With optB88-vdW, we obtain for Pd7CuAs2 (I4/mmm, tetragonal) a D(E) averaged from about 0.2 eV below to about 0.2 eV above E_F of 0.467 states/eV per atom.